Q: What does r2SCAN+rVV10 give for C3H6BiN9O (space group P21/c)?
A: The number of 2p electrons per oxygen atom in filled states is 4.6, the DOS-weighted average of E − E_VBM over occupied O 2p states is -4.02 eV, the number of 2p electrons per nitrogen atom in filled states is 3.2, the DOS-weighted average of E − E_VBM over occupied N 2p states is -4.63 eV, the number of 1s electrons per hydrogen atom in filled states is 0.6 and the DOS-weighted average of E − E_VBM over occupied H 1s states is -4.94 eV.

Task: estimate the r2SCAN result for GdScO3 (space group P6_3/mmc).
Answer: number of 5d electrons per gadolinium atom in filled states 1.2, DOS-weighted average of E − E_VBM over occupied Gd 5d states -2.47 eV, number of 4f electrons per gadolinium atom in filled states 7.1, DOS-weighted average of E − E_VBM over occupied Gd 4f states -2.05 eV, number of 3d electrons per scandium atom in filled states 1.2 and DOS-weighted average of E − E_VBM over occupied Sc 3d states -2.65 eV

Q: What does r2SCAN give for Sc6AsSe3S2 (space group C2/m)?
A: The number of 3d electrons per scandium atom in filled states is 1.9, the centre of gravity of the occupied Sc 3d states with respect to the Fermi energy is -3.32 eV, the number of 4s electrons per arsenic atom in filled states is 1.5, the centre of gravity of the occupied As 4s states with respect to the Fermi energy is -11.90 eV, the number of 4p electrons per arsenic atom in filled states is 4.1 and the centre of gravity of the occupied As 4p states with respect to the Fermi energy is -3.63 eV.

Task: estimate the r2SCAN result for Ca2Rh3GaSi4 (space group P-4m2).
Answer: number of 4d electrons per rhodium atom in filled states 8.5, centre of gravity of the occupied Rh 4d states with respect to the Fermi energy -3.06 eV, number of 4s electrons per gallium atom in filled states 1.0, centre of gravity of the occupied Ga 4s states with respect to the Fermi energy -7.72 eV, number of 4p electrons per gallium atom in filled states 2.4 and centre of gravity of the occupied Ga 4p states with respect to the Fermi energy -4.38 eV